At the DFT-HSE06 level, Gd2RbCsO4 (P-6m2) shows a calculated least direct gap of 4.49 eV.
At the r2SCAN+rVV10 level, Cmcm ScGe(010) on Fd-3m Ge(110) (remark: this method failed a lab check: work of separation) shows a work of separation of 1.81 J/m².
At the DFT-HSE06 level, NaRbTeBr6 (P312) shows a calculated band gap of 3.2 eV.
According to DFT-r2SCAN, V2CdCs2O6Cl2 (Cm) has an electron density of states mass of 15 m_e, an effective density of conduction states at 300 K of 1.5e+21 per cm³, a distance to the next conduction band of 0.07 eV, a hole mass of 1.2 m_e, a hole density of states mass of 2.2 m_e and an effective density of valence states at 300 K of 8.2e+19 per cm³.